Computed values

According to DFT (r2SCAN), Al2VO4 [Imma] has a total magnetic moment per formula unit of 0.00 μB.
At the DFT (r2SCAN) level, Ba2V2O7 [P-1] shows a total magnetic moment per formula unit of 0.00 μB.
According to DFT (PBEsol), KLaRu2O6 [P4/mmm] (remark: doubtful; another spin order may be lower) has a total magnetic moment per formula unit of 0.56 μB.
At the r2SCAN+rVV10 level, ZnGeSbP [Pna2_1] shows a total magnetic moment per formula unit of 0.00 μB.
According to r2SCAN+rVV10, Mg2CdBe2Te5 [P2_1] has a total magnetic moment per formula unit of 0.00 μB.
At the DFT (r2SCAN) level, Cs2Zr11NbTe8 [P4mm] shows a total magnetic moment per formula unit of 0.00 μB.
According to r2SCAN+SOC, VAl2 [I4/mmm] (remark: not the ground state) has a total magnetic moment per formula unit of 1.00 μB.
According to hybrid DFT (HSE06), TlLuO3 [P63cm] has a total magnetic moment per formula unit of 0.00 μB.